{"compound": "BaAlGaSn2", "space_group": "I-4m2", "system": "on the lattice of BaMgGaSn2", "method": "r²SCAN", "ρ × λ parallel to the c axis [10⁻¹⁶ Ω m²]": 21.49}
{"compound": "tetragonal NiZnAs", "space_group": "P4/nmm, no. 129", "method": "r²SCAN", "ρ × λ parallel to the c axis [10⁻¹⁶ Ω m²]": 13.22}
{"compound": "tetragonal CaScSb", "space_group": "P4/nmm, no. 129", "method": "r²SCAN", "ρ × λ parallel to the c axis [10⁻¹⁶ Ω m²]": 38.68}
{"compound": "La2Ge2Te", "space_group": "R-3m", "method": "GGA-PBEsol", "ρ × λ parallel to the c axis [10⁻¹⁶ Ω m²]": 73.54}